Computed values

With r2SCAN, we obtain for ZnAl₂Se₄ (No. 82) a Fröhlich α (electrons) of 0.528, a conduction-band polaron binding energy of 20 meV, an effective mass of the electron polaron of 0.24 m0, a dimensionless Fröhlich hole–phonon coupling constant of 1.33 and a hole-polaron binding energy Eb of 50 meV.

With LDA, we obtain for In3AlN3Sb (Pmm2) an E_form of -0.1 eV per atom.

Calculations on PuZn₂ (No. 227) with r2SCAN yield a volume-specific absorption cross-section σ_abs/V of a small sphere in H₂O (400–700 nm) of 16 μm²/μm³ and a volume-specific absorption cross-section σ_abs/V of a small sphere in H₂O (700–1350 nm) of 3.0 μm²/μm³.

With HSE06, we obtain for ordered Hf₀.₅Zr₀.₅AsSe (No. 44) a calculated band-gap energy (incl. SOC) of 0.00 eV.

Calculations on CaTiSb(PO₄)₃ (No. 161) with r2SCAN shifted to the HSE06 gap yield a n⊥c (λ = 589 nm) of 1.83 and a refractive index along the c axis at 589 nm of 1.84.

Calculations on Ni₃Sb₂Te₂ (No. 12) with r2SCAN yield an ε1 at 633 nm of -9.3 and an ε2 at 633 nm of 18.

With r2SCAN with HSE06 band edges, we obtain for Hᵢ in CaY₂S₄ (No. 62) a (+/-) level relative to the valence band maximum of 1.90 eV and a (+/-) level's depth below the conduction band minimum of 0.56 eV.

With r2SCAN+rVV10, we obtain for the Mössbauer hyperfine parameters of 119Sn in La₅Sn₂Se₂ (No. 64) a tin isomer shift referenced to SnO₂ or CaSnO₃ of 1.88 mm/s, a QS(Sn) of -1.11 mm/s, a main component Vzz of the EFG tensor at Sn of 13.1 ×10²¹ V/m² and an EFG asymmetry parameter η at the Sn site of 0.38.

Calculations on V(SO₄)₂ (No. 12) with r2SCAN+U+rVV10 yield a NV (300 K) of 2.2e+21 cm⁻³, a ΔE to next VB (same spin) of 0.03 eV and an absolute energy difference between the majority- and minority-spin VBMs of 0.16 eV.

With r2SCAN, we obtain for the Mössbauer hyperfine parameters of 121Sb in KSb₄O₆I (No. 191) a Sb isomer shift relative to InSb of -2.24 mm/s, a nuclear quadrupole coupling constant of antimony of 13.44 mm/s, a main component Vzz of the EFG tensor at Sb of -30.6 ×10²¹ V/m² and an EFG asymmetry parameter η at the Sb site of 0.00.

With r2SCAN+U, we obtain for SnVO(PO₄) (No. 2) a maximum sphere-projected spin moment of 1.53 Bohr magnetons.

With r2SCAN+rVV10, we obtain for Rb3Li3Sb2 (R-3m) a volume of 36 Å3/atom.

Calculations on Ba₃TeS₂ (No. 71) with r2SCAN+rVV10 yield an electron effective mass of 0.45 m0.

With PBEsol, we obtain for Ba3Pt4Sn4 (I-43m) a bulk elastic modulus of 76 GPa.

Calculations on LiLaZn₂H₈ (No. 147) with r2SCAN + SOC yield a magnitude of the valence-band spin splitting of 0.00 meV, a k-linear spin-splitting coefficient of the valence band of 0.00 eV Å, a spin-splitting energy ΔE (CB) of 0.00 meV and a spin-splitting parameter α of the conduction band of 0.00 eV Å.

With r2SCAN, we obtain for ordered Mg₀.₅Hg₀.₅S (No. 115) (at 300 kelvin) a frequency at 50% cumulative lattice thermal conductivity of 91 1/cm and a frequency at 90% cumulative lattice thermal conductivity of 174 1/cm.